Calculated properties

Within r²SCAN, Ca3 Ga8 Pd3 [Immm] is found to have a resistivity times mean free path along worst axis of 35.7 ×10⁻¹⁶ Ω m².

Cu1 Ni2 Y3 [P4/mmm] was studied in r²SCAN, where its resistivity times mean free path along worst axis equals 14.7 ×10⁻¹⁶ Ω m².